{"formula": "H12CuGeN2O6", "sg": "P-1", "xc": "DFT-r2SCAN", "remark": "another spin order may be lower", "total spin moment [μB per formula unit]": 1.00}
{"formula": "KBa2Y(CN2)4", "sg": "P422", "xc": "DFT-r2SCAN", "total spin moment [μB per formula unit]": 0.00}
{"formula": "BaSrLuBiO6", "sg": "P21", "xc": "DFT-HSE06", "total spin moment [μB per formula unit]": 0.00}
{"formula": "SrRu2O6", "sg": "P63/mcm", "xc": "DFT-r2SCAN", "total spin moment [μB per formula unit]": 0.00}
{"formula": "LaAl2Si2", "sg": "P-3m1", "xc": "DFT-PBEsol", "total spin moment [μB per formula unit]": 0.00}
{"formula": "Li2TiSe3", "sg": "C2/m", "xc": "DFT-r2SCAN", "total spin moment [μB per formula unit]": 0.00}
{"formula": "Eu3TlO", "sg": "Pm-3m", "xc": "DFT-r2SCAN", "total spin moment [μB per formula unit]": 0.00}
{"formula": "K7NaSn8O12", "sg": "R32", "xc": "DFT-HSE06", "total spin moment [μB per formula unit]": 0.00}
{"formula": "Mn3IrC", "sg": "Pm-3m", "xc": "DFT-r2SCAN", "total spin moment [μB per formula unit]": 0.00}
{"formula": "LaSc(BO3)2", "sg": "R-3c", "xc": "DFT-r2SCAN", "total spin moment [μB per formula unit]": 0.00}
{"formula": "rutile MoO2", "sg": "P42/mnm", "xc": "DFT-PBE", "total spin moment [μB per formula unit]": 1.99}
{"formula": "Ga2GeO5", "sg": "C2/m", "xc": "DFT-r2SCAN", "total spin moment [μB per formula unit]": 0.00}
{"formula": "B8O", "sg": "Cm", "xc": "r2SCAN+rVV10", "total spin moment [μB per formula unit]": 0.00}
{"formula": "BaMgSe2", "sg": "Pnma", "xc": "DFT-r2SCAN", "total spin moment [μB per formula unit]": 0.00}
{"formula": "Ni4BP", "sg": "P21/m", "xc": "DFT-r2SCAN", "total spin moment [μB per formula unit]": 0.00}
{"formula": "La3Ga11", "sg": "Immm", "xc": "r2SCAN+rVV10", "total spin moment [μB per formula unit]": 0.00}
{"formula": "Li2Hf2CN2", "sg": "R-3m", "xc": "DFT-r2SCAN", "total spin moment [μB per formula unit]": 0.00}
{"formula": "CaPd2AuAs", "sg": "P4/nmm", "xc": "DFT-r2SCAN", "total spin moment [μB per formula unit]": 0.00}
{"formula": "TiVCo2", "sg": "P4/mmm", "xc": "DFT-r2SCAN", "total spin moment [μB per formula unit]": 2.99}
{"formula": "SrNiSi", "sg": "P63/mmc", "xc": "DFT-r2SCAN", "total spin moment [μB per formula unit]": 0.00}
{"formula": "shandite Rh3Sn2S2", "sg": "R-3m", "xc": "r2SCAN+rVV10", "remark": "the magnetic order is undecided", "total spin moment [μB per formula unit]": 0.49}
{"formula": "Rb2FeI4", "sg": "P21/m", "xc": "r2SCAN+rVV10", "total spin moment [μB per formula unit]": 0.00}
{"formula": "KDyTi2O6", "sg": "Pmc21", "xc": "DFT-r2SCAN", "remark": "4f moments left out", "total spin moment [μB per formula unit]": 0.00}
{"formula": "La2Bi2Ti3O12", "sg": "Fmm2", "xc": "DFT-r2SCAN", "total spin moment [μB per formula unit]": 0.00}